Computed values

tetragonal HgLi2SiSe4 (space group I-42m, tetragonal) (face: (0 0 1)) was studied in a learned potential, on slabs that it relaxed and DFT didn't, where its area-weighted surface energy of the Wulff shape (MLIP-relaxed slabs, no DFT relaxation) equals 0.50 J/m², its percentage area of the dominant form in the equilibrium habit, from slabs optimised with a machine-learned interatomic potential and not DFT equals 58 %, its flatness of the Wulff construction from slabs optimized with a machine-learned interatomic potential and not with DFT equals 1, its equilibrium crystal shape (ECS) elongation from MLFF-relaxed slabs without DFT relaxation equals 1, its sphericity Ψ of the Wulff construction from slabs optimized with a machine-learned interatomic potential and not with DFT equals 0.94 and its A({001})/A_total in the Wulff construction (slabs relaxed by MLIP only, not DFT) equals 14.5 %.